First-principles data

orthorhombic RuGa (space group Pnma, orthorhombic) was studied in PBE, where its unit cell volume (Z = 4) equals 121.9 Å³ and its volume per atom equals 15.24 Å³.